Within DFT-PBEsol, orthorhombic ScAgZrS₄ (space group No. 74) is found to have a unit cell volume (28 atoms) of 596.3 Å³ and a volume per atom of 21.29 Å³.

hexagonal Zr₅Ge₄ (space group No. 193) was studied in DFT-r2SCAN, where its cell volume equals 343.4 Å³, its number of atoms in the cell equals 18 and its volume per atom equals 19.08 Å³.

orthorhombic Pb₃O₄ (space group No. 55) was studied in r²SCAN-L, where its volume of the unit cell (14 atoms) equals 238.9 Å³.

TbB4 (space group P4/mbm) was studied in PBE0, where its volume of the conventional unit cell (Z = 4) equals 202.0 Å³.

Within DFT-r2SCAN, cubic Lu₂O₃ (space group No. 206) is found to have a volume of the conventional unit cell of 1111 Å³, a number of formula units Z of 16 and a volume per atom of 13.89 Å³.

TaNbBi2 (space group Imm2) was studied in PET-OMat-S (machine-learned potential), where its volume of the conventional unit cell equals 186.8 Å³, its number of formula units Z equals 2 and its volume per atom equals 23.35 Å³.

Within PET-MAD-S 1.6 (machine-learned potential), TaNbSe3 (space group P21/m) is found to have a volume of the conventional unit cell (10 atoms) of 206.9 Å³ and a volume per atom of 20.69 Å³.

monoclinic In₂Ga₂SSe₃ (space group No. 8) was studied in PBE+D3(BJ), where its unit cell volume equals 415.1 Å³ and its number of formula units Z equals 2.

Within PET-MAD-S 1.6 (machine-learned potential), tetragonal BaCdGa₃ (space group No. 119) is found to have a cell volume V of 236.4 Å³, a number of atoms in the cell of 10 and a volume per atom of 23.64 Å³.

orthorhombic Ag₄GaSnSb₂ (space group No. 25) was studied in TM (remark: doubtful: the cell isn't fully relaxed), where its unit cell volume (8 atoms) equals 161.0 Å³.

tetragonal Sc₂AlC₂ (space group No. 139) was studied in DFT-PBE, where its unit cell volume (10 atoms) equals 137.6 Å³.

Within PET-OMAD-S (machine-learned potential), cubic RbPbI₃ (space group No. 221) is found to have a unit cell volume (5 atoms) of 242.4 Å³ and a volume per atom of 48.49 Å³.

Within DFT-r2SCAN, tetragonal Au₄TeSe₅ (space group No. 87) is found to have a conventional cell volume (20 atoms) of 427.3 Å³ and a volume per atom of 21.36 Å³.

Within DFT-PBE, orthorhombic KLiPdBr₄ (space group No. 47) is found to have a cell volume V of 217.6 Å³, a number of atoms in the cell of 7 and a volume per atom of 31.09 Å³.

K2PtCl6-type K₂SiH₆ was studied in DFT-r2SCAN, where its unit-cell volume (36 atoms) equals 466.6 Å³.

Within DFT-PBE, face-centered cubic Ru is found to have a volume of the conventional unit cell (4 atoms) of 55.52 Å³ and a volume per atom of 13.88 Å³.

Within PW91, orthorhombic MnNiCl₄ (space group No. 65) is found to have a conventional cell volume (12 atoms) of 242.8 Å³.

monoclinic K₂Li₂PbO₄ (space group No. 12) was studied in DFT-HSE06, where its unit cell volume equals 242.5 Å³ and its number of formula units Z equals 2.

monoclinic CsCaInBr₂Cl₄ (space group No. 5) was studied in DFT-PBEsol, where its unit-cell volume (Z = 2) equals 645.3 Å³.

tetragonal Re₂Cu₈Al₅ (space group No. 139) was studied in r²SCAN+rVV10, where its volume of the conventional unit cell (Z = 2) equals 376.5 Å³.

Within DFT-r2SCAN, tetragonal SrMg₂SnGe (space group No. 107) is found to have a unit-cell volume of 769.0 Å³, a number of atoms in the cell of 30 and a volume per atom of 25.63 Å³.

CuPN2 (space group I-42d) was studied in DFT-PBEsol, where its unit cell volume (Z = 4) equals 151.6 Å³.

monoclinic Pt₃Al₅ (space group No. 12) was studied in DFT-r2SCAN, where its cell volume (16 atoms) equals 239.7 Å³.

cubic Li₂BaBiF₆ (space group No. 225) was studied in DFT-r2SCAN, where its unit cell volume equals 490.8 Å³ and its number of formula units Z equals 4.